DFT results

crystal	symmetry	case	functional	remark	result
La₂Pd₃RhSn₂	P3m1, No. 156	-	r2SCAN meta-GGA	-	N(EF) with SOC 0.61 per eV per atom
Ca₇Cl₂H₁₂	P6̄, No. 174	-	r2SCAN meta-GGA	-	in-plane electron effective mass m*ab 5.3 mₑ; electron effective mass along the c axis 2.6 mₑ
OsRe	Pmma, No. 51	-	r2SCAN meta-GGA	-	density 21.84 g/cm^3; energy relative to the most stable decomposition products -16 meV atom⁻¹; cohesive energy Ec 7.82 eV atom⁻¹; density of states at the Fermi level 0.65 per eV per atom
AuHfPd	I4mm, No. 107	-	r2SCAN meta-GGA	-	net spin moment 0.00 μ_B/atom
LaAg3Ga2	Cmmm	-	r2SCAN meta-GGA	-	interband ε2 at 0.5 eV 45; interband ε2 at 0.75 eV 35; interband ε2 at 1 eV 24; interband ε2 at 1.25 eV 23; interband ε2 at 1.5 eV 24; interband ε2 at 2 eV 17
AgAlS₂(110) [I4̄2d]/MgSiAs₂(110) [I4̄2d] heterojunction	-	-	HSE06 hybrid DFT	not checked against measurements	valence band offset Ev(AgAlS₂) − Ev(MgSiAs₂) -1.21 eV; conduction band offset Ec(AgAlS₂) − Ec(MgSiAs₂) 0.22 eV
MoNb₂Te₆	C2/m, No. 12	-	r2SCAN+rVV10	-	worst-axis ρ0λ 137 ×10⁻¹⁶ Ω m²
C10H14ClMnN5O5	P-1	-	HSE06 hybrid DFT	-	computed lowest direct bandgap 2.57 eV
Co₅Sc₄Ti	P4/mmm, No. 123	-	r2SCAN meta-GGA	-	ħω_p 4.08 eV; Fermi-surface rms average of vF 5.21 ×10⁵ m/s; electrical resistivity times electron MFP 16.3 ×10⁻¹⁶ Ω m²; lowest Drude plasma frequency 3.51 eV; largest principal plasma frequency 4.34 eV; ρλ product along the best axis 14.5 ×10⁻¹⁶ Ω m²
SrGa4O7	Pmn21	holes	HSE06 + SOC	-	thermopower at 300 K for a doping level of 1e+18 cm⁻³ 743 uV/K; thermopower at 300 K for a doping level of 1e+19 cm⁻³ 544 uV/K; thermopower at 300 K for a doping level of 1e+20 cm⁻³ 346 uV/K; thermopower at 300 K for a doping level of 1e+21 cm⁻³ 149 uV/K
magnesium iodate (Mg(IO₃)₂)	P2₁, No. 4	-	r2SCAN meta-GGA	-	electron Fröhlich coupling constant 3.01; electron polaron binding energy Ep 197 meV; Fröhlich coupling constant α for holes 4.51; h⁺ polaron binding energy 302 meV
BaInGa2Sn	Imm2	-	r2SCAN meta-GGA	-	Sn-5p N(EF) per eV per Sn atom 0.13
Rh₂Si₂Y	P4/nmm, No. 129	-	r2SCAN meta-GGA	-	CIELAB lightness 75; CIELAB red-green coordinate a* 0.00; b* (CIELAB color) 4; C* (CIELAB color) 4
AgBa₃O₉Te₂	P3̄m1, No. 164	-	r2SCAN meta-GGA	-	CIELAB lightness 45; CIELAB red-green coordinate a* 4; b* (CIELAB color) -5; C* (CIELAB color) 7
PuBr2Cl4	C2/m	-	HSE06 hybrid DFT	-	computed lowest direct bandgap 1.10 eV
CuNiRhZr	Pmmm, No. 47	-	r2SCAN meta-GGA	-	4d-projected electron count per Zr site in the occupied bands 3.1; occupied Zr 4d band center relative to the Fermi level -3.78 eV; 3d-projected electron count per Ni site in the occupied bands 8.9; occupied Ni 3d band center relative to the Fermi level -2.42 eV; 4d-projected electron count per Rh site in the occupied bands 8.4; occupied Rh 4d band center relative to the Fermi level -3.52 eV